When BiSbTe2Se2 (Cm) (temperature: 600, bands: hse06, carriers: electrons, doping: 19) is calculated with AMSET without the carriers' screening of phonons (r2SCAN's bands fitted to HSE06's, with spin-orbit coupling), the μ_e (AMSET, 600 K) is 47 cm2/V·s, the AMSET electron mobility along the second-best axis at 600 K is 45 cm2/V·s, the Fröhlich scattering fraction for electrons in the impurity-free crystal at 600 K is 90 %, the inverse electron lifetime due to polar phonons in the impurity-free crystal at 600 K is 109.3 per ps, the AMSET carrier mobility at an n-type doping level of 10¹⁹ cm⁻³ and T = 600 K is 42 cm2/V·s and the electrical conductivity at an electron concentration of 10¹⁹ cm⁻³ and 600 K (AMSET) is 68 S/cm.
We ran AMSET without the carriers' screening of phonons (r2SCAN's bands fitted to HSE06's, with spin-orbit coupling) on Cu4SnP10 (R3m) (temperature: 600, bands: hse06, carriers: electrons, doping: 19) and found that its μ_e (AMSET, 600 K) is 350 cm2/V·s, its AMSET electron mobility along the second-best axis at 600 K is 321 cm2/V·s, its Fröhlich scattering fraction for electrons in the impurity-free crystal at 600 K is 94 %, its inverse electron lifetime due to polar phonons in the impurity-free crystal at 600 K is 19.0 per ps, its AMSET carrier mobility at an n-type doping level of 10¹⁹ cm⁻³ and T = 600 K is 237 cm2/V·s and its electrical conductivity at an electron concentration of 10¹⁹ cm⁻³ and 600 K (AMSET) is 380 S/cm.
We ran AMSET without the carriers' screening of phonons (r2SCAN's bands fitted to HSE06's, with spin-orbit coupling) on Li2HgSiTe4 (I-42m) (temperature: 600, bands: hse06, carriers: electrons, doping: 19) and found that its μ_e (AMSET, 600 K) is 61 cm2/V·s, its AMSET electron mobility along the second-best axis at 600 K is 72 cm2/V·s, its Fröhlich scattering fraction for electrons in the impurity-free crystal at 600 K is 91 %, its inverse electron lifetime due to polar phonons in the impurity-free crystal at 600 K is 122.4 per ps, its AMSET carrier mobility at an n-type doping level of 10¹⁹ cm⁻³ and T = 600 K is 55 cm2/V·s and its electrical conductivity at an electron concentration of 10¹⁹ cm⁻³ and 600 K (AMSET) is 87 S/cm.
We ran AMSET without the carriers' screening of phonons (r2SCAN's bands fitted to HSE06's, with spin-orbit coupling) on SrGeSe2 (Pmc21) and found that its μ_e (AMSET, 600 K) is 35 cm2/V·s, its maximum n-type power factor at 600 K (AMSET) is 4.9 μW/(cm K²), its n-type Seebeck coefficient S (10¹⁹ cm⁻³, 600 K, AMSET) is -258 μV K⁻¹, its zT_max (n-type, 600 K, assumed κ_lat) is 0.24, its AMSET electron mobility along the second-best axis at 600 K is 38 cm2/V·s and its inverse electron lifetime due to polar phonons in the impurity-free crystal at 600 K is 145.7 per ps.